* Mn2Co5Ni [Cmmm], Fe substituting for Mn, 1 in 8: DFT-r2SCAN N(E) within ~0.4 eV of EF 0.902 states/eV per atom, spin polarization P close to the Fermi level -30.29 %, total spin moment per cell 60.4 Bohr magnetons, maximum local spin moment 3.169 Bohr magnetons
* rhombohedral Ir3Al4 [R-3m], neutral aluminum-on-iridium antisite defect (Al(Ir)) (11-fold site), 28-atom supercell: rev-vdW-DF2 N(E) within ~0.4 eV of EF 0.290 states/eV per atom